First-principles data

* AsPdRh [P4/nmm, tetragonal]: HSE06 hybrid DFT conventional cell volume 91.99 Å³, number of atoms in the cell 6
* Ge4MgSr4Zn3 [C2/m, monoclinic]: PET-OMat-S (machine-learned potential) conventional cell volume 1237 Å³, number of atoms in the cell 48, volume per atom 25.76 Å³
* Fe [Im-3m]: r2SCAN meta-GGA (remark: doubtful) conventional cell volume (2 atoms) 23.64 Å³
* CCr2N2Ti [P-3m1, trigonal]: r2SCAN meta-GGA conventional cell volume (Z = 1) 55.50 Å³
* Al3CuRh [I4mm, tetragonal]: DFT (PBEsol) conventional cell volume 137.0 Å³, number of formula units Z 2
* Sc5Co4Si [P4/mmm]: r2SCAN meta-GGA conventional cell volume 160.2 Å³, number of formula units Z 1, volume per atom 16.02 Å³
* AuCrO2 [R-3m]: r2SCAN meta-GGA (remark: not the ground state) conventional cell volume (hexagonal axes) 144.2 Å³, number of atoms in the cell 12
* LaMgSn [P63/mmc, hexagonal]: OFR2 conventional cell volume 161.7 Å³, number of atoms in the cell 6
* vanadium disulfide [P-3m1, trigonal]: DFT-LDA conventional cell volume (Z = 1) 46.32 Å³, volume per atom 15.44 Å³
* AlCu2IN2 [I-4m2, tetragonal]: BLYP conventional cell volume (12 atoms) 180.2 Å³
* PtIn4Ga [P4/mmm]: MACE-MPA-0 (machine-learned potential) conventional cell volume 144.2 Å³, number of atoms in the cell 6
* Nb2O11Tm4 [C2/m, monoclinic]: DFT (PBE) conventional cell volume (Z = 2) 416.8 Å³
* Tl4TeCl2 [I-42d]: r²SCAN+rVV10 conventional cell volume 884.0 Å³, number of atoms in the cell 28
* Ge2Th3 [P4/mbm, tetragonal]: r2SCAN meta-GGA conventional cell volume (Z = 2) 266.1 Å³
* Cd2Hg4Se3Te3 [P3m1, trigonal]: HSE06 hybrid DFT conventional cell volume 387.9 Å³, number of atoms in the cell 12, volume per atom 32.32 Å³
* Ag2S3Si [Imm2, orthorhombic]: r²SCAN+rVV10 conventional cell volume 248.8 Å³, number of atoms in the cell 12
* ordered In0.25Al0.75P [R3m, rhombohedral]: DFT-LDA conventional cell volume (hexagonal axes) 507.2 Å³, number of atoms in the cell 24, volume per atom 21.13 Å³
* RbCrP2Se2S5 [C2]: r²SCAN+rVV10 conventional cell volume 538.3 Å³, number of formula units Z 2
* K2Sn2Se5 [C2/c]: r2SCAN meta-GGA conventional cell volume (36 atoms) 1102 Å³
* CSi3 [Pmn21]: GFN1-xTB (tight binding) conventional cell volume 127.1 Å³, number of atoms in the cell 8, volume per atom 15.89 Å³
* AlClSe [P-1, triclinic]: DFT-LDA conventional cell volume (6 atoms) 146.9 Å³
* NTi3Zr3 [P1, triclinic]: MACE-MPA-0 (machine-learned potential) conventional cell volume (Z = 1) 126.8 Å³, volume per atom 18.11 Å³
* PdN2F2 [C2/m]: r²SCAN+rVV10 conventional cell volume 158.0 Å³, number of atoms in the cell 10, volume per atom 15.80 Å³
* As2BaZr2 [I4/mmm, tetragonal]: DFT (PBEsol) conventional cell volume (Z = 2) 253.1 Å³
* Cr3MnSe8 [R-3m, rhombohedral]: r²SCAN+rVV10 conventional cell volume (hexagonal axes) 754.6 Å³, number of formula units Z 3
* ilmenite silver antimonate [R-3, rhombohedral]: r2SCAN meta-GGA conventional cell volume (hexagonal axes) 414.3 Å³, number of formula units Z 6, volume per atom 13.81 Å³
* ZrTe3 [Cmcm]: r²SCAN+rVV10 conventional cell volume 479.4 Å³, number of atoms in the cell 16
* Ge2NZr6 [P-31m, trigonal]: HSE06 hybrid DFT conventional cell volume 182.9 Å³, number of atoms in the cell 9, volume per atom 20.32 Å³
* CoGePdSi [P21, monoclinic]: PET-OMat-S (machine-learned potential) conventional cell volume 110.5 Å³, number of atoms in the cell 8, volume per atom 13.82 Å³
* B1 lutetium monotelluride: revPBE conventional cell volume (Z = 4) 223.4 Å³, volume per atom 27.93 Å³
* NbBr5 [P-1]: LAK conventional cell volume (12 atoms) 387.1 Å³, volume per atom 32.26 Å³
* rubidium auride [Pm-3m, cubic]: r2SCAN meta-GGA conventional cell volume (Z = 1) 68.94 Å³